At the DFT-r2SCAN level, FeLuSi [P4/nmm] (remark: doubtful: a missing or small moment may come from starting with too little spin, or none) shows an energy relative to the Pnma structure of -59.63 meV/atom.